[r2SCAN meta-GGA] MnAlCr4S8 (F-43m): magnetic moment per atom = 0.6 μ_B/atom
[r2SCAN meta-GGA] TiFe4Zn (F-43m) (remark: doubtful): magnetic moment per atom = 1.1 μ_B/atom